Simulation summary

formula & symmetry & functional & calculated band-gap energy [eV] \\
\hline
Cs8Ga5H15 & Fd-3 & HSE06 & 3.42 \\